DFT results

PtCuAl$_{4}$(100) surface in No. 12, 13.4 Å film / PBEsol / DOS near E$_{F}$ (about ±0.2 eV): 0.394 states/eV per atom
TaW6Nb in P4/mmm / HSE06 / DOS near E$_{F}$ (about ±0.2 eV): 0.300 states/eV per atom / Voigt–Reuss–Hill shear modulus: 128.8 GPa / modulus of elasticity (Hill average): 337.5 GPa / C11: 461.8 GPa / C12: 243.7 GPa / C13: 187.9 GPa
LiYbAu2P2 in P-3m1, on the lattice of LiYbCu2P2 / LDA (remark: doubtful: differences from other cells or methods may come from unequal k-meshes, smearings or other settings) / DOS near E$_{F}$ (about ±0.2 eV): 0.081 states/eV per atom
Nb$_{6}$NiAg in No. 200 / PBEsol / DOS near E$_{F}$ (about ±0.2 eV): 1.253 states/eV per atom / Voigt–Reuss–Hill shear modulus: 76.51 GPa / modulus of elasticity (Hill average): 202.2 GPa / C11: 349.3 GPa / C12: 108.6 GPa / C44: 56.03 GPa
UCo$_{2}$Ni$_{2}$Pb in No. 44 / BEEF-vdW (remark: doubtful: the average over energy may be far from the value at the Fermi level itself, and can even change the other way) / DOS near E$_{F}$ (about ±0.2 eV): 1.382 states/eV per atom
VSn2S3Te2Se in Cm / MS0 (remark: doubtful) / DOS near E$_{F}$ (about ±0.2 eV): 0.243 states/eV per atom
Hf2ZrVN4 in Pmm2 / PBEsol / DOS near E$_{F}$ (about ±0.2 eV): 0.454 states/eV per atom / Voigt–Reuss–Hill shear modulus: 147.5 GPa / modulus of elasticity (Hill average): 375.6 GPa / Hill-averaged Poisson ratio: 0.273 / polycrystalline P-wave velocity: 6.658 km s⁻¹ / v$_{t}$ (polycrystal): 3.720 km s⁻¹
Ca$_{2}$Au$_{3}$Si in No. 166, on the lattice of Ca2Pd3Si / rMGGAC / DOS near E$_{F}$ (about ±0.2 eV): 0.352 states/eV per atom